Computed values

Q: What does rev-vdW-DF2 give for Mo4S2SeTe5 [Pm]?
A: The volume of the conventional unit cell is 274.4 Å³ and the number of formula units Z is 1.

Q: What does DFT (LDA) give for Sn2Cu [C2/m, monoclinic]?
A: The conventional cell volume is 239.9 Å³, the number of atoms in the cell is 12 and the volume per atom is 19.99 Å³.

Q: What does r2SCAN+SOC give for ZnAu2Y3 [P4/mmm, tetragonal]?
A: The unit-cell volume is 136.7 Å³ and the number of atoms in the cell is 6.

Task: estimate the r2SCAN+D4 result for Au6IBr3 [Cmcm].
Answer: unit cell volume 1098 Å³, number of formula units Z 4 and volume per atom 27.45 Å³